Computed values

Task: estimate the PBEsol result for hcp Mg (+3% biaxial (0001) strain at constant perpendicular cell length).
Answer: density of states within about 0.2 eV of the Fermi level 0.445 states/eV per atom, mean Fermi velocity 9.304 10⁵ m/s, Drude plasma energy (mean over directions) 7.699 eV, Drude plasma energy (in the basal plane) 7.606 eV, Drude plasma energy (along c) 7.881 eV and resistivity times mean free path, ρλ (mean over directions) 9.552 10⁻¹⁶ Ω m²

Q: What does r2SCAN give for GaSr<sub>2</sub>SiC<sub>6</sub> in P-6m2?
A: The share of sunlight that a flat surface absorbs is 50 %, the plasmonic quality −ε1/ε2 at 800 nm is 0.76, the reflectance at 800 nm is 56 %, the transmittance of daylight through a film 10 nm thick is 54 % and the contrast of the reflectance between polarisations at 800 nm is 37 points.

Q: What does PBEsol give for BaCu2Se2 in I4/mmm (-1.5% biaxial strain in the (001) plane)?
A: The energy relative to the unstrained cell is 3.304 meV/atom and the mean in-plane stress, positive in tension is -1.690 GPa.

Q: What does r2SCAN give for KBC<sub>3</sub>N<sub>3</sub> in P-31m?
A: The density is 1.35 g/cm³, the energy above competing phases is 399 meV/atom and the cohesive energy is 5.67 eV/atom.

Q: What does PET-OMat-S (machine-learned potential) give for RhPtIr2 in P4/mmm?
A: The lowest optical phonon at the zone centre (negative if imaginary) is 101.3 cm⁻¹.

Q: What does HSE06 give for MoO<sub>2</sub>Cl<sub>2</sub> in Cc?
A: The calculated least direct gap is 3.24 eV.

Task: estimate the isotropic Eliashberg theory in r²SCAN result for NiSb<sub>3</sub> in Im-3.
Answer: superconducting temperature by isotropic Eliashberg theory in r2SCAN 0.4 K

Q: What does r2SCAN give for AlAuHf in F-43m?
A: The hole mass (harmonic mean over directions) is 0.939 m_e.

Task: estimate the r2SCAN result for BiPtLaSb in P4/nmm.
Answer: magnetic moment 0.0 μB per atom

Task: estimate the r²SCAN+rVV10 result for WTaO<sub>5</sub>I in Cm.
Answer: lowest optical vibration 55 cm⁻¹, highest vibration at Γ, with the longitudinal shift 1026 cm⁻¹ and total width of the hyperbolic ranges 553 cm⁻¹

Task: estimate the PET-OMat-S (machine-learned potential) result for VTaC in P3m1.
Answer: elastic constant C44 72.58 GPa, Poisson's ratio (Hill average) 0.312, longitudinal speed of sound in a polycrystal 5.662 km/s, transverse speed of sound in a polycrystal 2.959 km/s and elastic Debye temperature 425.0 K

Task: estimate the r2SCAN result for Ag in Fm-3m.
Answer: phonon-limited resistivity at 300 K 2 μΩ cm
When it is measured, the resistivity is 1.59 μΩ cm (bulk).

Task: estimate the r2SCAN result for AgI in P3m1.
Answer: formation energy -0.3 eV per atom
Experimentally, AgI (phase not stated) has a formation enthalpy of -0.3205 eV/atom (298 K).

Task: estimate the PBE result for AlB2-type NbB<sub>2</sub> (+2% [11-20] uniaxial strain).
Answer: density of states within about 0.2 eV of the Fermi level 0.349 states/eV per atom, mean Fermi velocity 7.805 10⁵ m/s, Drude plasma energy (mean over directions) 8.020 eV, resistivity times mean free path, ρλ (mean over directions) 6.546 10⁻¹⁶ Ω m², energy relative to the unstrained cell 5.700 meV/atom and uniaxial stress, positive in tension 9.549 GPa

Task: estimate the HSE06 result for Li2SiTeO6 in R3.
Answer: calculated least direct gap 5.80 eV

Task: estimate the r2SCAN result for GdPdAl in P-62m.
Answer: shear modulus 35 GPa and Young's modulus 94 GPa